r2SCAN meta-GGA gives parkerite-type Bi2Pd3Se2 a cell volume V of 624.4 Å³ and a number of atoms in the cell of 28.
MACE-MPA-0 (machine-learned potential) gives AlLuO3 [I4/mcm, tetragonal] a cell volume V of 198.0 Å³ and a number of formula units Z of 4.